Simulation summary

We ran r2SCAN+rVV10 on CaLaSbTe in R3m and found that its unit cell volume (hexagonal axes, Z = 3) is 405.4 Å³ and its volume per atom is 33.78 Å³.

We ran PBEsol on tetragonal ScGaN₂ in P4̄m2 and found that its conventional cell volume is 51.23 Å³, its number of formula units Z is 1 and its volume per atom is 12.81 Å³.

We ran r2SCAN+rVV10 on monoclinic HgCu₂I₃Br in Cm and found that its conventional cell volume (14 atoms) is 430.2 Å³.

We ran PET-OMat-S (machine-learned potential) on monoclinic Cr₂Y₂B₃ in C2/m and found that its cell volume is 214.8 Å³ and its number of atoms in the cell is 14.